First-principles data

compound; symmetry; theory; G_iso [GPa]; polycrystalline Young's modulus E [GPa]; ν_iso; C11 [GPa]; C12 [GPa]; C13 [GPa]; experiment
half-Heusler ZrNiSn; -; PBEsol; 80.0; 200; 0.253; 259; 73.3; 73.3; shear modulus 85 GPa (half-Heusler, isotropic polycrystal, printed as c44, RUS), Young's modulus 241.1 GPa (half-Heusler, polycrystal, hot-pressed, nanoindentation), Poisson's ratio 0.249 (half-Heusler, polycrystal, RUS)
orthorhombic CeRhAs; Pnma; revPBE+D3; 51.7; 137; 0.327; 144; 80.9; 98.7; -